Calculated properties

InUCl5 (space group C2/c) / r2SCAN+U / electric field gradient Vzz at In 2.04 ×10²¹ V/m² / quadrupole asymmetry parameter for indium 0.01 / modulus of the indium nuclear quadrupole coupling e²Qq/h 38.1 MHz / highest In NQR frequency 6.34 MHz
HfNb5 (space group Cmmm) / DFT (r2SCAN) / electric field gradient Vzz at Hf 2.77 ×10²¹ V/m² / quadrupole asymmetry parameter for hafnium 0.02 / modulus of the hafnium nuclear quadrupole coupling e²Qq/h 226 MHz / highest Hf NQR frequency 48.3 MHz
ZnNiSrGe2 (space group No. 119) / DFT (r2SCAN) / electric field gradient Vzz at Sr 0.48 ×10²¹ V/m² / quadrupole asymmetry parameter for strontium 0.00 / modulus of the strontium nuclear quadrupole coupling e²Qq/h 3.56 MHz / highest Sr NQR frequency 0.594 MHz / electric field gradient Vzz at Ni 1.06 ×10²¹ V/m² / quadrupole asymmetry parameter for nickel 0.00
CuRh4Ti3 (space group No. 123) / DFT (r2SCAN) / electric field gradient Vzz at Rh 4.90 ×10²¹ V/m² / quadrupole asymmetry parameter for rhodium 0.19 / electric field gradient Vzz at Cu 0.07 ×10²¹ V/m² / quadrupole asymmetry parameter for copper 0.00 / modulus of the copper nuclear quadrupole coupling e²Qq/h 0.383 MHz / highest Cu NQR frequency 0.192 MHz
Tl2Cs4O (space group No. 166) / DFT (r2SCAN) / electric field gradient Vzz at Tl -6.41 ×10²¹ V/m² / quadrupole asymmetry parameter for thallium 0.37
KTl2YCl6 (space group P21/c) / r2SCAN+rVV10 / electric field gradient Vzz at Y 0.52 ×10²¹ V/m² / quadrupole asymmetry parameter for yttrium 0.10
Sn2RhSc (space group No. 63) / DFT (r2SCAN) / electric field gradient Vzz at Sc -1.62 ×10²¹ V/m² / quadrupole asymmetry parameter for scandium 0.80 / modulus of the scandium nuclear quadrupole coupling e²Qq/h 8.63 MHz / highest Sc NQR frequency 1.72 MHz / electric field gradient Vzz at Rh 3.38 ×10²¹ V/m² / quadrupole asymmetry parameter for rhodium 0.93
Ga2CuRh4V (space group No. 123) / DFT (r2SCAN) / electric field gradient Vzz at Cu 0.23 ×10²¹ V/m² / quadrupole asymmetry parameter for copper 0.58 / modulus of the copper nuclear quadrupole coupling e²Qq/h 1.22 MHz / highest Cu NQR frequency 0.644 MHz
Pd4MnSr2As3 (space group No. 115) / DFT (r2SCAN) / electric field gradient Vzz at Sr 1.35 ×10²¹ V/m² / quadrupole asymmetry parameter for strontium 0.74 / modulus of the strontium nuclear quadrupole coupling e²Qq/h 9.99 MHz / highest Sr NQR frequency 1.59 MHz / electric field gradient Vzz at Mn 2.58 ×10²¹ V/m² / quadrupole asymmetry parameter for manganese 0.00
SrAg2PdF6 (space group P21/c) / DFT (r2SCAN) / electric field gradient Vzz at Ag -8.68 ×10²¹ V/m² / quadrupole asymmetry parameter for silver 0.29 / electric field gradient Vzz at Sr -5.50 ×10²¹ V/m² / quadrupole asymmetry parameter for strontium 0.42 / modulus of the strontium nuclear quadrupole coupling e²Qq/h 40.6 MHz / highest Sr NQR frequency 6.67 MHz
AlPtPdLa (space group No. 160) / DFT (r2SCAN) / electric field gradient Vzz at La -12.1 ×10²¹ V/m² / quadrupole asymmetry parameter for lanthanum 0.00 / modulus of the lanthanum nuclear quadrupole coupling e²Qq/h 60.5 MHz / highest La NQR frequency 13.0 MHz / electric field gradient Vzz at Pd 9.03 ×10²¹ V/m² / quadrupole asymmetry parameter for palladium 0.00
V2ZnBa2O8 (space group No. 14) / DFT (r2SCAN) / electric field gradient Vzz at Zn 2.69 ×10²¹ V/m² / quadrupole asymmetry parameter for zinc 0.73 / modulus of the zinc nuclear quadrupole coupling e²Qq/h 7.93 MHz / highest Zn NQR frequency 2.19 MHz
C9H11BrN2O3 (space group No. 2) / r2SCAN+rVV10 / electric field gradient Vzz at Br 76.7 ×10²¹ V/m² / quadrupole asymmetry parameter for bromine 0.03 / modulus of the bromine nuclear quadrupole coupling e²Qq/h 572 MHz / highest Br NQR frequency 286 MHz
CoMnYC2 (space group No. 119) / DFT (r2SCAN) / electric field gradient Vzz at Y -6.32 ×10²¹ V/m² / quadrupole asymmetry parameter for yttrium 0.00 / electric field gradient Vzz at Mn 5.03 ×10²¹ V/m² / quadrupole asymmetry parameter for manganese 0.00 / modulus of the manganese nuclear quadrupole coupling e²Qq/h 40.1 MHz / highest Mn NQR frequency 12.0 MHz
C16H36Ag2N4O5 (space group No. 5) / r2SCAN+rVV10 / electric field gradient Vzz at Ag -20.8 ×10²¹ V/m² / quadrupole asymmetry parameter for silver 0.66
GaPt2LaSi (space group No. 129) / DFT (r2SCAN) / electric field gradient Vzz at La 2.79 ×10²¹ V/m² / quadrupole asymmetry parameter for lanthanum 0.00 / modulus of the lanthanum nuclear quadrupole coupling e²Qq/h 13.9 MHz / highest La NQR frequency 2.98 MHz / electric field gradient Vzz at Ga -2.63 ×10²¹ V/m² / quadrupole asymmetry parameter for gallium 0.00